Calculated properties

DFT-PBEsol predicts that RuGe [Pm-3m, cubic] has a conventional cell volume of 27.00 Å³ and a number of atoms in the cell of 2. OFR2 gives Sc4CAs2 [I4/mmm] a volume of the conventional unit cell of 257.3 Å³, a number of atoms in the cell of 14 and a volume per atom of 18.38 Å³. DFT-PBEsol predicts that HfZr5N6 [P-6m2] has a unit cell volume of 140.7 Å³ and a number of formula units Z of 1. DFT-r2SCAN gives Ca3EuN2I2 [Pm, monoclinic] a unit cell volume of 187.0 Å³, a number of formula units Z of 1 and a volume per atom of 23.38 Å³. DFT-PBEsol predicts that SnGe [C2/m] has a unit cell volume of 362.1 Å³ and a number of formula units Z of 8. DFT-PBEsol predicts that Ga2Al3Sb4P [Cm, monoclinic] has a volume of the conventional unit cell of 541.4 Å³ and a number of formula units Z of 2. PET-MAD-S 1.6 (machine-learned potential) predicts that Ir4PdAuZn6 [I4/mmm, tetragonal] has a conventional cell volume of 333.4 Å³ and a number of atoms in the cell of 24. DFT-r2SCAN predicts that Cs2RbInF6 [R-3, rhombohedral] has a unit cell volume (hexagonal axes, 30 atoms) of 633.9 Å³ and a volume per atom of 21.13 Å³. DFT-r2SCAN predicts that RbErHgTe3 [Cmcm, orthorhombic] has a cell volume of 858.5 Å³ and a number of formula units Z of 4. DFT-HSE06 predicts that Cu4C4N4Se3S [R3m] has a unit-cell volume (hexagonal axes) of 952.0 Å³ and a number of formula units Z of 3. DFT-PBEsol predicts that delafossite copper aluminum dioxide [R-3m, rhombohedral] has a unit cell volume (hexagonal axes) of 118.9 Å³ and a number of formula units Z of 3. DFT-r2SCAN predicts that ZnAl2Zr6N9 [R3m] has a cell volume (hexagonal axes, Z = 3) of 635.6 Å³. DFT-r2SCAN gives CdCu2O3 [Pmmn, orthorhombic] a unit cell volume (12 atoms) of 141.5 Å³. SevenNet-0 (machine-learned potential) gives GaAl2As3 [P3m1, trigonal] a volume of the unit cell (6 atoms) of 141.6 Å³. DFT-r2SCAN predicts that Y2IrAs [Amm2, orthorhombic] has a unit-cell volume of 175.6 Å³, a number of atoms in the cell of 8 and a volume per atom of 21.95 Å³. SevenNet-0+D3(BJ) (machine-learned potential) gives Ba2SnGeO6 [P2_1, monoclinic] a volume of the unit cell of 361.3 Å³ and a number of formula units Z of 2.